First-principles data

KMoH2Cl8 (space group P-1, triclinic) by r²SCAN+U+rVV10 → theoretical bandgap energy 1.07 eV